Simulation summary

Calculations on cubic cesium potassium samarium chloride (Cs2KSmCl6) (space group Fm-3m, No. 225) with HSE (remark: 4f levels left out) yield a calculated band gap of 6.53 eV. With PET-OMat-S (machine-learned potential), we obtain for monoclinic GaAl3Sb2As2 (space group Pm, No. 6) (+1% uniaxial strain along [010]) a lowest optical phonon at the zone centre (negative if imaginary) of 53.06 cm⁻¹. With MACE-MPA-0 (machine-learned potential), we obtain for ZrWAlC (space group P63mc) a volume of 14.9 Å³/atom. Calculations on tetragonal lanthanum manganese antimonide (LaMnSb2) (space group P4/nmm, No. 129) with r²SCAN yield a bulk modulus of 63 GPa. Calculations on orthorhombic Ba3PBr3 (space group Pmmm, No. 47) with r²SCAN yield a density of 3.95 g/cm³, an energy above competing phases of 32 meV/atom and a cohesive energy of 4.04 eV/atom. With PBE0, we obtain for monoclinic LuAlB2O6 (space group C2/c, No. 15) an energy of formation of -3.01 eV/atom. With HSE, we obtain for CdInGaTe4 (space group I-4) a calculated least direct gap of 1.86 eV. With r²SCAN, we obtain for tetragonal HfZr2Si3O12 (space group I41/amd, No. 141) a density of 5.40 g/cm³ and a cohesive energy of 7.09 eV/atom. Calculations on hcp lutetium (at 8 GPa) with PET-MAD-S 1.6 (machine-learned potential) yield a lowest optical phonon at the zone centre (negative if imaginary) of 61.79 cm⁻¹. With r²SCAN+rVV10, we obtain for orthorhombic Sc(SCN)S (space group Pmmn, No. 59) a volume of 22.5 Å³/atom. Calculations on monoclinic RbB2F7 (space group Cm, No. 8) with r²SCAN+rVV10 (remark: without LO-TO splitting) yield a top optical phonon of 1261 cm-1. With r²SCAN+rVV10, we obtain for TlAgLu2Se4 (space group R-3m) a volume of 25.3 Å³/atom.